DFT results

According to r²SCAN+rVV10, the Sn(100)/ML WS₂ junction has an energy per unit area to separate the interface into unrelaxed slabs of 0.374 J m⁻², an interlayer spacing at the contact of 3.389 Å, a work function Φ of the contact of 4.240 eV and a vacuum level shift on adding the 2D layer of 0.225 eV. At the r²SCAN+rVV10 level, the PtTe/ML GeSe junction shows an energy per unit area to separate the interface into unrelaxed slabs of 0.379 J m⁻², an interlayer spacing at the contact of 3.314 Å, a work function Φ of the contact of 4.775 eV and a vacuum level shift on adding the 2D layer of -0.026 eV. According to r²SCAN+rVV10, the RuAl(110)/ML MoS₂ junction has an energy per unit area to separate the interface into unrelaxed slabs of 1.636 J m⁻², an interlayer spacing at the contact of 2.273 Å, a work function Φ of the contact of 4.859 eV and a vacuum level shift on adding the 2D layer of 0.093 eV. According to r²SCAN+rVV10, the NbSe₂/ML PbI₂ junction has an energy per unit area to separate the interface into unrelaxed slabs of 0.205 J m⁻², an interlayer spacing at the contact of 3.536 Å, a work function Φ of the contact of 5.799 eV and a vacuum level shift on adding the 2D layer of -0.163 eV. According to r²SCAN+rVV10, the Sb(0001)/ML PbI₂ junction has an energy per unit area to separate the interface into unrelaxed slabs of 0.174 J m⁻², an interlayer spacing at the contact of 3.625 Å, a work function Φ of the contact of 4.351 eV and a vacuum level shift on adding the 2D layer of -0.122 eV. According to r²SCAN+rVV10, the ZrTe₂/ML α-In₂Se₃ (octahedral In down) junction has an energy per unit area to separate the interface into unrelaxed slabs of 0.292 J m⁻², an interlayer spacing at the contact of 3.24 Å, a work function Φ of the contact of 5.03 eV and a vacuum level shift on adding the 2D layer of -1.08 eV. At the r²SCAN+rVV10 level, monolayer MoSe2 on TiN(100) shows an energy per unit area to separate the interface into unrelaxed slabs of 0.874 J m⁻², an interlayer spacing at the contact of 2.887 Å, a work function Φ of the contact of 2.809 eV and a vacuum level shift on adding the 2D layer of 1.227 eV. According to r²SCAN+rVV10, monolayer ZrS3 on Al(111) has an energy per unit area to separate the interface into unrelaxed slabs of 0.397 J m⁻², an interlayer spacing at the contact of 3.27 Å, a work function Φ of the contact of 4.11 eV and a vacuum level shift on adding the 2D layer of 0.619 eV. At the r²SCAN+rVV10 level, the MoSi₂(110)/ML arsenene junction shows an energy per unit area to separate the interface into unrelaxed slabs of 1.355 J m⁻², an interlayer spacing at the contact of 2.477 Å, a work function Φ of the contact of 4.214 eV and a vacuum level shift on adding the 2D layer of 0.185 eV. At the r²SCAN+rVV10 level, monolayer WS2 on In(001) shows an energy per unit area to separate the interface into unrelaxed slabs of 0.377 J m⁻², an interlayer spacing at the contact of 3.23 Å, a work function Φ of the contact of 4.07 eV and a vacuum level shift on adding the 2D layer of 0.274 eV. According to r²SCAN+rVV10, the Al(111)/ML BiOI junction has an energy per unit area to separate the interface into unrelaxed slabs of 0.295 J m⁻², an interlayer spacing at the contact of 3.583 Å, a work function Φ of the contact of 4.124 eV and a vacuum level shift on adding the 2D layer of 0.262 eV. At the r²SCAN+rVV10 level, the Sn(101)/ML SnSe₂ junction shows an energy per unit area to separate the interface into unrelaxed slabs of 0.811 J m⁻², an interlayer spacing at the contact of 2.213 Å, a work function Φ of the contact of 4.341 eV and a vacuum level shift on adding the 2D layer of 0.724 eV.